DFT results

When LuZr2N3 [P-3m1] (spin-orbit: if heavy) is calculated with the Boltzmann equation for a metal (r²SCAN, scaled by Ziman's formula, with PBEsol's spin-orbit correction), the phonon-limited resistivity at 77 K from the Ziman formula (r2SCAN, including any spin-orbit correction) is 1.86 μΩ cm.